DFT results

Q: What does PBEsol give for tetragonal Cu3Mg4Pd [P4/mmm]?
A: The mean atomic volume is 15.2 Å³ per atom.

Task: estimate the r2SCAN+rVV10 result for monoclinic Cs3MoSe3 [C2/m].
Answer: mean atomic volume 38.3 Å³ per atom

Task: estimate the r2SCAN+rVV10 result for tetragonal Br6CdIn2Pb [P4mm].
Answer: mean atomic volume 36.4 Å³ per atom

Q: What does r2SCAN give for monoclinic Ca4Ge5Si2 [P2/m]?
A: The mean atomic volume is 22.3 Å³ per atom.